## TbHBr2 in P63/mmc, #194
PBEsol, with HSE06's band energies results
acoustic phonons' share of the electrons' resistance, to the nearest 5%: 0.00 %
momentum relaxation time of electrons: 6 fs
electron mobility from full matrix elements, along the best axis: 13 cm²/(V s)
size of the Seebeck coefficient with 10¹⁸ electrons per cm³, by that model: 630 μV/K
electrons' density-of-states mass on HSE06's bands: 3.89 mₑ
electron mobility in the basal plane, where the crystal is tetragonal, trigonal or hexagonal: 7 cm²/(V s)